TlCuF3 (I4/mcm) by DFT-PBEsol => cell volume V (Z = 4) 279.3 Å³, volume per atom 13.97 Å³
tetradymite-type Sb2SeTe2 (R-3m) by PBE+D3(BJ) => cell volume V (hexagonal axes, Z = 3) 445.2 Å³
La2Au2GeIn (P3m1) by DFT-PBE => cell volume V 153.1 Å³, number of formula units Z 1
InAl5N6 (P3m1) by MACE-MPA-0 (machine-learned potential) => cell volume V (12 atoms) 137.5 Å³
ordered PbSe0.25Te0.75 (Cmmm) by GFN1-xTB (tight binding) => cell volume V 465.4 Å³, number of atoms in the cell 16, volume per atom 29.09 Å³
2H-silver aluminum oxide by TPSS => cell volume V 89.31 Å³, number of formula units Z 2
BeTe (P63mc) by DFT-HSE06 => cell volume V 178.3 Å³, number of atoms in the cell 8
Sr2Ru2GeSi (P4mm) by DFT-r2SCAN => cell volume V 140.2 Å³, number of formula units Z 1